At the r²SCAN+rVV10 level, CsHgBr (Fmmm) shows an energy above hull (E_hull) of 155 meV atom⁻¹, an E_coh per atom of 2.22 eV/atom, a density of 5.42 g/cm^3 and a formation energy per atom including spin-orbit coupling of -1.192 eV/atom.
According to DFT (r2SCAN), SrMgAsF (P4/nmm) has an energy above hull (E_hull) of 19 meV atom⁻¹, an E_coh per atom of 4.11 eV/atom and a density of 4.11 g/cm^3.
At the r²SCAN+rVV10 level, Ag3TaTe4 (P-43m) shows an energy above hull (E_hull) of 0.0 meV atom⁻¹, an E_coh per atom of 3.70 eV/atom, a density of 6.57 g/cm^3 and a formation energy per atom including spin-orbit coupling of -0.209 eV/atom.
According to r²SCAN+rVV10, CdSnSbP (I212121) has an energy above hull (E_hull) of 44 meV atom⁻¹, an E_coh per atom of 2.85 eV/atom, a density of 5.40 g/cm^3 and a formation energy per atom including spin-orbit coupling of -0.063 eV/atom.
According to r²SCAN+rVV10, AgSe2Br (P21/c) has an energy above hull (E_hull) of 20 meV atom⁻¹, an E_coh per atom of 2.71 eV/atom and a density of 5.44 g/cm^3.
According to r²SCAN+rVV10, C13H12N4O7 (P-1) has an energy above hull (E_hull) of 355 meV atom⁻¹, an E_coh per atom of 4.93 eV/atom and a density of 1.64 g/cm^3.
According to r²SCAN+rVV10, In3SbTe6 (P21/m) has an energy above hull (E_hull) of 62 meV atom⁻¹, an E_coh per atom of 2.86 eV/atom, a density of 6.28 g/cm^3 and a formation energy per atom including spin-orbit coupling of -0.281 eV/atom.
According to DFT (r2SCAN), LiBaB9O15 (R3c) has an energy above hull (E_hull) of 0.0 meV atom⁻¹, an E_coh per atom of 6.63 eV/atom and a density of 2.68 g/cm^3.
At the r²SCAN+rVV10 level, Ba2TeSe (Pmmn) shows an energy above hull (E_hull) of 16 meV atom⁻¹, an E_coh per atom of 4.65 eV/atom, a density of 5.05 g/cm^3 and a formation energy per atom including spin-orbit coupling of -2.235 eV/atom.
At the DFT (r2SCAN) level, Ba3ZnTiWO9 (P63mc) shows an energy above hull (E_hull) of 9 meV atom⁻¹, an E_coh per atom of 5.98 eV/atom, a density of 6.83 g/cm^3 and a formation energy per atom including spin-orbit coupling of -2.927 eV/atom.
According to DFT (r2SCAN), Ba2TaO3N (Cmcm) has an energy above hull (E_hull) of 0.0 meV atom⁻¹, an E_coh per atom of 6.37 eV/atom, a density of 7.54 g/cm^3 and a formation energy per atom including spin-orbit coupling of -2.748 eV/atom.
At the r²SCAN+rVV10 level, PbGa2Br2Cl2 (C2/m) shows an energy above hull (E_hull) of 149 meV atom⁻¹, an E_coh per atom of 2.96 eV/atom, a density of 4.51 g/cm^3 and a formation energy per atom including spin-orbit coupling of -0.808 eV/atom.
At the r²SCAN+rVV10 level, CsKTlBi (F-43m) shows an energy above hull (E_hull) of 48 meV atom⁻¹, an E_coh per atom of 2.03 eV/atom, a density of 6.39 g/cm^3 and a formation energy per atom including spin-orbit coupling of -0.389 eV/atom.
At the r²SCAN+rVV10 level, CmBr2Cl (Pm) shows an energy above hull (E_hull) of 10 meV atom⁻¹, an E_coh per atom of 4.34 eV/atom, a density of 6.66 g/cm^3, a M_tot of 0.00 μB per formula unit and a formation energy per atom including spin-orbit coupling of -2.210 eV/atom.
At the r²SCAN+rVV10 level, K4Ce3AcSe8 (R-3m) shows an energy above hull (E_hull) of 4 meV atom⁻¹, an E_coh per atom of 4.68 eV/atom, a density of 4.68 g/cm^3 and a formation energy per atom including spin-orbit coupling of -2.038 eV/atom.
According to r²SCAN+rVV10, K2Cu2PuSe4 (C2/m) has an energy above hull (E_hull) of 0.0 meV atom⁻¹, an E_coh per atom of 3.93 eV/atom, a density of 5.77 g/cm^3 and a formation energy per atom including spin-orbit coupling of -1.196 eV/atom.
At the r²SCAN+U level, Ni2Co3Te3O16 (Cm) shows an energy above hull (E_hull) of 160 meV atom⁻¹, a density of 5.68 g/cm^3 and a formation energy per atom including spin-orbit coupling of -1.010 eV/atom.
According to DFT (r2SCAN), CdVO3F (P21/m) has an energy above hull (E_hull) of 22 meV atom⁻¹, an E_coh per atom of 4.85 eV/atom and a density of 5.14 g/cm^3.
At the r²SCAN+U level, Y2CuGe4O12 (P-1) shows an energy above hull (E_hull) of 19 meV atom⁻¹ and a density of 4.78 g/cm^3.
At the r²SCAN+U level, MnFeF5 (C2/c) shows an energy above hull (E_hull) of 17 meV atom⁻¹ and a density of 3.71 g/cm^3.
According to DFT (r2SCAN), Cs2CaTa6Cl18 (R-3) has an energy above hull (E_hull) of 0.0 meV atom⁻¹, an E_coh per atom of 4.57 eV/atom, a density of 4.97 g/cm^3 and a formation energy per atom including spin-orbit coupling of -1.807 eV/atom.
At the r²SCAN+rVV10 level, Al(OH)2I·2H2O (C2/c) shows an energy above hull (E_hull) of 0.0 meV atom⁻¹, an E_coh per atom of 3.99 eV/atom, a density of 2.63 g/cm^3 and a formation energy per atom including spin-orbit coupling of -1.441 eV/atom.
At the r²SCAN+rVV10 level, Cs3Np2OCl10 (I4/mmm) shows an energy above hull (E_hull) of 33 meV atom⁻¹, an E_coh per atom of 4.13 eV/atom, a density of 3.90 g/cm^3 and a formation energy per atom including spin-orbit coupling of -2.380 eV/atom.
According to r²SCAN+rVV10, AgInSnSe3 (Cmcm) has an energy above hull (E_hull) of 44 meV atom⁻¹, an E_coh per atom of 3.35 eV/atom, a density of 6.47 g/cm^3 and a formation energy per atom including spin-orbit coupling of -0.443 eV/atom.
At the r²SCAN+rVV10 level, KGeF3 (P21/m) shows an energy above hull (E_hull) of 85 meV atom⁻¹, an E_coh per atom of 4.19 eV/atom and a density of 3.19 g/cm^3.
At the r²SCAN+rVV10 level, C6H7Br2NO (P21/c) shows an energy above hull (E_hull) of 399 meV atom⁻¹, an E_coh per atom of 4.36 eV/atom and a density of 2.17 g/cm^3.
At the r²SCAN+rVV10 level, NaLi2PuBr6 (R3) shows an energy above hull (E_hull) of 28 meV atom⁻¹, an E_coh per atom of 3.50 eV/atom, a density of 4.58 g/cm^3 and a formation energy per atom including spin-orbit coupling of -1.787 eV/atom.
At the r²SCAN+rVV10 level, C9H14O3 (P-1) shows an energy above hull (E_hull) of 132 meV atom⁻¹, an E_coh per atom of 4.59 eV/atom and a density of 1.27 g/cm^3.
At the r²SCAN+rVV10 level, Rb3La2NpSe6 (C2/m) shows an energy above hull (E_hull) of 0.0 meV atom⁻¹, an E_coh per atom of 4.66 eV/atom, a density of 5.21 g/cm^3 and a formation energy per atom including spin-orbit coupling of -1.972 eV/atom.
At the DFT (r2SCAN) level, La3ReO6Cl3 (P63/m) shows an energy above hull (E_hull) of 0.0 meV atom⁻¹, an E_coh per atom of 6.09 eV/atom, a density of 6.36 g/cm^3 and a formation energy per atom including spin-orbit coupling of -2.990 eV/atom.
According to DFT (r2SCAN), LuAgW2O8 (C2/m) has an energy above hull (E_hull) of 0.0 meV atom⁻¹, an E_coh per atom of 6.27 eV/atom, a density of 8.70 g/cm^3 and a formation energy per atom including spin-orbit coupling of -2.437 eV/atom.
At the r²SCAN+U+rVV10 level, Be2CoBr6 (C2/c) shows an energy above hull (E_hull) of 34 meV atom⁻¹ and a density of 3.91 g/cm^3.